Simulation summary

r2SCAN run on cubic Laves phase Pt₂Ho, (111) face, terminated by a half layer of Pt over Ho finished: tensile surface stress averaged over directions = 1.6 N/m
r²SCAN+rVV10 run on CuSr₂ (space group C2/m) finished: elastic constant (C44) = 13.7 GPa, elastic constant (C55) = 10.5 GPa, elastic constant (C66) = 9.4 GPa, elastic constant (C15) = 0.4 GPa, elastic constant (C25) = 0.4 GPa, elastic constant (C35) = -1.1 GPa
PBEsol run on GaLa₂Te (space group Cmcm) finished: lowest optical phonon at the zone centre (negative if imaginary) = 34.12 cm⁻¹
r²SCAN+SOC run on ZrCu₂TeS₂ (space group C2/m), free carriers (electrons) (remark: The undoped crystal's own electrons and holes change the coefficient by 10 μV/K or more up to 10¹⁸ per cm³ at 300 K, up to 10¹⁹ at 600 K and up to 10²⁰ at 900 K, and the second set's often at heavier doping and lower temperature too. Those values, of which some even have their sign reversed, hang on the gap, and on giving electrons and holes the same relaxation time. r2SCAN usually makes a gap too narrow. HSE06 gives these bands a gap of 0.65 eV) finished: Seebeck coefficient at 600 K (doping 1e+18 per cm³) = 114 μV/K, Seebeck coefficient at 600 K (doping 1e+19 per cm³) = -162 μV/K, Seebeck coefficient at 600 K (doping 1e+20 per cm³) = -190 μV/K, Seebeck coefficient at 600 K (doping 1e+21 per cm³) = -38 μV/K